Simulation summary

- orthorhombic TcAs (Pnma), compare: mixture: RPBE against the same mixture energy in RPBE above the mixture of its competing phases 42 meV per atom
- cubic rubidium telluride: DFT (r2SCAN) volume 52 Å³/atom
- hexagonal HfTaN₂ (P6̄m2): DFT-PBE (remark: doubtful: it includes the strain energy of another functional's geometry) formation energy -1.4 eV/atom
- orthorhombic ZrVP (Pnma), (111) surface plane: DFT (r2SCAN) surface energy 2.4 J/m2
- tetragonal K₂BaSiTe₄ (I4̄2m): r2SCAN+rVV10 magnetic moment 0.0 μB/atom
- cubic Li₂EuPb (Fm3̄m): r2SCAN+rVV10 volume 22 Å³/atom
- zinc-blende CdSe (F-43m), -2.4% uniaxial strain along [001], other dimensions held: DFT-PBEsol hole mass (harmonic mean over directions) 0.122 m_e, energy relative to the unstrained cell 3.443 meV/atom, uniaxial stress, positive in tension -1.542 GPa [experiment: unstrained CdSe (P63mc): hole mass 0.6 m_e]
- tetragonal NaLi₂Sb (I4̄m2): DFT (r2SCAN) (remark: without LO-TO splitting) highest zone-center phonon 357 cm-1